DFT results

DFT-r2SCAN gives SrCmN2 (space group R-3m, No. 166) a formation energy with spin-orbit coupling of -1.137 eV/atom and a states at Fermi level with spin-orbit coupling of 0.48 per eV per atom.